With r2SCAN + spin-orbit coupling, we obtain for monoclinic CdPSbSn (Cc, monoclinic) (remark: The undoped crystal's own electrons and holes change the coefficient by 10 μV/K or more up to 10¹⁸ per cm³ at 600 K and up to 10¹⁹ at 900 K, and the second set's often at heavier doping and lower temperature too. Those values, of which some even have their sign reversed, hang on the gap, and on giving electrons and holes the same relaxation time. r2SCAN usually makes a gap too narrow. HSE06 gives these bands a gap of 0.56 eV) an electrical conductivity per relaxation time σ/τ of the undoped material in its most conductive direction at room temperature of 0.0070 ×10¹⁸ per Ω m s, an electrical conductivity per relaxation time σ/τ of the undoped material in its most conductive direction at 600 K of 0.23 ×10¹⁸ per Ω m s, an electrical conductivity per relaxation time σ/τ of the undoped material in its most conductive direction at 900 K of 0.89 ×10¹⁸ per Ω m s, a σ/τ (no doping, second principal direction, T = 300 K) of 0.0043 ×10¹⁸ per Ω m s, a σ/τ (no doping, second principal direction, T = 600 K) of 0.15 ×10¹⁸ per Ω m s and a σ/τ (no doping, second principal direction, T = 900 K) of 0.61 ×10¹⁸ per Ω m s.